At the DFT (PBEsol) level, HfWGa4 (F-43m) shows a volume of the unit cell (Z = 4) of 370.3 Å³.
At the MACE-MPA-0+D3(BJ) (machine-learned potential) level, Al2S2BrI (Pmm2) shows a volume of the conventional unit cell of 145.9 Å³ and a number of formula units Z of 1.